DFT results

PET-OMat-S (machine-learned potential) predicts that marcasite-type osmium diantimonide has a conventional cell volume of 132.7 Å³ and a number of formula units Z of 2.
DFT-PBE gives Cd2AsBr in R-3m, #166 a volume of the conventional unit cell (hexagonal axes, Z = 3) of 311.6 Å³.
SevenNet-0 (machine-learned potential) gives Ca2Sc3InO8 in Cm, #8 a conventional cell volume of 346.4 Å³, a number of atoms in the cell of 28 and a volume per atom of 12.37 Å³.
PET-MAD-S 1.6 (machine-learned potential) gives Tl4C2TeS in R3m, #160 a unit cell volume (hexagonal axes) of 1204 Å³ and a number of atoms in the cell of 48.
DFT (r2SCAN) predicts that Mn2OsIr3Ga2 in P-4m2, #115 has a conventional cell volume of 109.9 Å³ and a number of formula units Z of 1.
SevenNet-0 (machine-learned potential) gives MgScNi in P4/mmm, #123 (remark: doubtful: it relaxed to a cell whose proportions differ from the given one's by over 8%) a volume of the conventional unit cell of 107.7 Å³ and a number of atoms in the cell of 6.
hybrid DFT (HSE06) gives Yb6NbO12 in R-3, #148 a volume of the unit cell (hexagonal axes, Z = 3) of 735.2 Å³ and a volume per atom of 12.90 Å³.
rSCAN predicts that CaNbNO2 in P4mm, #99 has a volume of the unit cell of 68.04 Å³ and a number of atoms in the cell of 5.
PET-MAD-S 1.6 (machine-learned potential) gives CsRbLi2Hg2Te4 in Cmm2, #35 a cell volume of 721.4 Å³ and a number of formula units Z of 2.
DFT (r2SCAN) predicts that In7AlP8 in F-43m has a unit-cell volume of 1603 Å³, a number of formula units Z of 4 and a volume per atom of 25.04 Å³.
DFT (r2SCAN) predicts that Au2Al2SeS3 in C2 has a conventional cell volume of 349.2 Å³ and a number of formula units Z of 2.
DFT (r2SCAN) gives HfRh5 in Cmmm, #65 a conventional cell volume of 175.7 Å³ and a number of atoms in the cell of 12.